Calculated properties

formula  symmetry  case  theory  remark  result
CuPdO₂  Pmna  -  r2SCAN  -  electron effective mass along b 1.8 m₀; electron mass parallel to the a-axis 1.9 m₀; electron effective mass along the c axis 3.4 m₀
Ga2HfO5  Cmcm  -  PBEsol  doubtful  directionally averaged hole effective mass (harmonic mean) 1.367 m₀
Sr₃PbTe₄  P4/mmm  neutral native Sr interstitial (Srᵢ), 32-atom supercell, referenced to the pure elements  PET-OMat-S (machine-learned potential)  -  formation energy E_f -0.38 eV
La₂PdZn  P2₁/m  -  r2SCAN  -  volume-normalized absorption cross section of a small nanosphere in water (400–700 nm) 26 μm²/μm³; volume-normalized absorption cross section of a small nanosphere in water (700–1350 nm) 5.1 μm²/μm³
SrSc₂Pd₉  R3̄m  -  r2SCAN  -  imaginary dielectric function ε_2 (interband only) at 0.5 eV 58; imaginary dielectric function ε_2 (interband only) at 0.75 eV 42; imaginary dielectric function ε_2 (interband only) at 1 eV 43; imaginary dielectric function ε_2 (interband only) at 1.25 eV 38; imaginary dielectric function ε_2 (interband only) at 1.5 eV 34; imaginary dielectric function ε_2 (interband only) at 2 eV 19
YCu₅ (112̄1) on CdTe (110)  -  -  r2SCAN+rVV10  -  closest atomic contact across the interface 2.52 angstrom; interface dipole potential step ΔV -0.301 eV
YMg₃Ag₂  C2/m  -  r2SCAN  -  nearest-neighbour Mg–Ag distance 2.73 angstrom; nearest-neighbour Y–Ag distance 3.01 angstrom
LaIrAl₅  P4/mmm  -  PET-OMAD-S (machine-learned potential)  -  lowest optical-branch frequency at the BZ center (negative for an imaginary mode) 115.4 1/cm